First-principles data

NaScW2O8 (space group P-3m1) | r2SCAN meta-GGA (remark: doubtful: two programs disagree under PBEsol) | absorption index k at 193 nm: 1.248